First-principles data

crystal & space group & method & result \\
\hline
orthorhombic C$_3$H$_7$MnNO$_7$ & #19 & r2SCAN+U+rVV10 & number of 2p electrons per carbon atom in filled states 1.9; occupied C 2p band center relative to the valence band maximum -7.20 eV; number of 2p electrons per oxygen atom in filled states 4.7; occupied O 2p band center relative to the valence band maximum -4.52 eV \\
tetragonal ZrCoAl$_5$ & #123 & r2SCAN & number of 4d electrons per zirconium atom in filled states 3.5; centre of gravity of the occupied Zr 4d states with respect to the Fermi energy -2.76 eV; number of 3d electrons per cobalt atom in filled states 8.1; centre of gravity of the occupied Co 3d states with respect to the Fermi energy -2.11 eV; number of 3p electrons per aluminum atom in filled states 2.1; centre of gravity of the occupied Al 3p states with respect to the Fermi energy -3.90 eV \\
tetragonal V$_4$Fe$_4$Ir$_5$ & #87 & r2SCAN & number of 3d electrons per vanadium atom in filled states 3.9; centre of gravity of the occupied V 3d states with respect to the Fermi energy -2.32 eV; number of 3d electrons per iron atom in filled states 6.6; centre of gravity of the occupied Fe 3d states with respect to the Fermi energy -2.99 eV; number of 5d electrons per iridium atom in filled states 8.0; centre of gravity of the occupied Ir 5d states with respect to the Fermi energy -3.62 eV \\
monoclinic RuRh$_3$Pt$_4$ & #12 & r2SCAN & number of 4d electrons per ruthenium atom in filled states 7.1; centre of gravity of the occupied Ru 4d states with respect to the Fermi energy -2.88 eV; number of 4d electrons per rhodium atom in filled states 8.2; centre of gravity of the occupied Rh 4d states with respect to the Fermi energy -2.82 eV; number of 5d electrons per platinum atom in filled states 8.8; centre of gravity of the occupied Pt 5d states with respect to the Fermi energy -3.95 eV \\